With PBE, we obtain for Bi2 Cl8 Hg3 S2 (C2/m, monoclinic) an energy of formation of -0.75 eV per atom.